Simulation summary

With HSE, we obtain for Al on Hf's site in HfZrO4 in Pc (an ordered alloy) (remark: the host may rearrange around Al_Hf(+1); shallow levels aren't counted) a highest stable charge of 1 e.